Computed values

Within DFT-r2SCAN, Y₂Zn₃ (space group Fdd2, orthorhombic) is found to have a per-atom electron population of the occupied Y(4d) states of 2.5, an Y 4d-band center vs. EF (occupied states) of -1.52 eV, a per-atom electron population of the occupied Zn(3d) states of 9.9 and a Zn 3d-band center vs. EF (occupied states) of -7.20 eV.